We ran DFT-HSE06 on ZnNiMnO4 (space group #74) and found that its position of the strongest IR peak (HSE06) is 403 cm⁻¹, its HSE06 integrated intensity of the strongest infrared band is 1710 km/mol per formula unit, its volume-normalized sum of all IR mode intensities calculated with HSE06 is 71.80 km/mol per Å³, its fraction of the total IR intensity in the strongest line (HSE06) is 34 % and its highest Γ-point phonon frequency without LO–TO splitting (HSE06) is 700 cm⁻¹.